Simulation summary

When Ba2Mg2As3 [#12] is calculated with r²SCAN+rVV10 and r²SCAN, the effective LO phonon energy ħω_LO is 22 meV. We ran r2SCAN on In2AlCrS6 [#15] and found that its energy above hull (E_hull) is 62 meV per atom, its atomization energy per atom is 3.86 eV per atom and its ρ_calc is 3.98 g cm⁻³. When C56H62Sn2 [P-1] is calculated with PET-OMat-S+D3(BJ) (machine-learned potential), the mean atomic volume is 9 Å³/atom. We ran r2SCAN on SrIn6Sn4 [#187] and found that its (ρλ)_max (worst transport axis) is 21.5 ×10⁻¹⁶ Ω m². We ran r²SCAN+rVV10 on trigonal Te(10-10) on a trigonal CaO2H2(0001) substrate and found that its work of separation W_sep is 0.23 J/m^2, its closest atomic contact across the interface is 2.71 Å and its interface dipole is 0.61 eV. When O vacancy in AgCoO2 [P63/mmc] (site 4e at 0 0 0.09, in the growth that favours it most) is calculated with r²SCAN with HSE06 band edges (remark: further charges may be stable), the E_form at the VBM (q = 0) is 2.38 eV. We ran r²SCAN+rVV10 on TlAtBr2 [#166] and found that its magnitude of e²qQ/h at the Br site is 282 MHz and its position of the highest-frequency peak in the bromine NQR spectrum is 141 MHz. When InAl2Te3 [#12] is calculated with rVV10, the lowest optical phonon frequency at Γ (imaginary shown as negative) is 36.20 cm-1. When ScTi2Ge2N6 [R-3m] is calculated with PBEsol, the formation energy is -1.1 eV per atom. We ran HSE06 on the Sn_Ga-C_Ga complex in wurtzite GaN [#186] and found that its metastable (2+/+) CTL above the VBM is 2.32 eV, its metastable (2+/+) CTL below the CBM is 0.88 eV, its metastable (+/0) CTL above the VBM is 2.02 eV and its metastable donor ionization energy (+/0) is 1.18 eV. We ran LAK on CrRu3 [#221] (+1.6% uniaxial strain along [001]) and found that its mean atomic volume is 14 Å³/atom. When CsLi3Ca4Br12 [Im-3] is calculated with r²SCAN+rVV10, the position of the highest-frequency peak in the bromine NQR spectrum is 32.5 MHz. When CaSnS2 [#123] (on the lattice of CaSnSe2) is calculated with SevenNet-l3i5 (machine-learned potential), the lowest optical phonon frequency at Γ (imaginary shown as negative) is -115.2 cm-1. When LiCd2GaSe4 [#82] is calculated with HSE06, the calculated direct gap E_g^dir is 2.29 eV, the calculated E_g^SOC is 2.15 eV and the calculated minimum vertical band gap in the presence of SOC is 2.15 eV. When Cs2NaCrCl6 [#225] is calculated with r²SCAN+U+rVV10, the density of states effective mass for electrons is 2.0 mₑ, the N_C (300 K) is 7.3e+19 cm⁻³, the E(next same-spin CB) − E(lowest CB) is 0.17 eV, the hole effective mass is 3.1 mₑ, the m*_DOS,h is 8.3 mₑ and the VB effective density of states at room temperature is 6e+20 cm⁻³. We ran r²SCAN+rVV10 on Li2TcBr6 [#148] and found that its EFG asymmetry (Br) is 0.03, its magnitude of e²qQ/h at the Br site is 226 MHz and its position of the highest-frequency peak in the bromine NQR spectrum is 113 MHz.